Calculated properties

We ran MACE-MPA-0 (machine-learned potential) on Sc3CoGa (space group No. 194) and found that its elastic stiffness c44 is 48.99 GPa, its Poisson's ratio (Voigt–Reuss–Hill average) is 0.268, its v_L (polycrystal) is 5.359 km s⁻¹, its transverse wave speed c_T in a polycrystalline solid is 3.017 km s⁻¹ and its Θ_D (elastic) is 371.0 K.
When Gd2CoGa8 (space group No. 123) is calculated with DFT-r2SCAN, the rigidity modulus is 55.3 GPa, the Young's modulus is 136 GPa, the Poisson ratio is 0.23, the theoretical density is 7.84 g/cc, the hydrostatic bulk modulus is 84.5 GPa and the A_U is 0.03.
When antisite N on the Ga sublattice in luzonite-type In0.25Ga0.75N is calculated with r2SCAN with HSE06 band edges, the number of unpaired electrons in the +2 charge state is 0.00, the number of unpaired electrons in the 0 charge state is 0.00 and the number of unpaired electrons in the -1 charge state is 1.
We ran r2SCAN+U shifted to the HSE06 gap on BaCrP2O7 (space group No. 2) and found that its energy at which direct absorption first reaches 1 per micrometre is 4.75 eV, its calculated absorption onset energy minus bandgap is 0.08 eV, its energy at which direct absorption first reaches 10 per micrometre is 7.60 eV, its α_dir(589 nm) is 0.00 per μm and its ideal PCE at 0.5 μm absorber thickness (direct transitions only) is 0.0 %.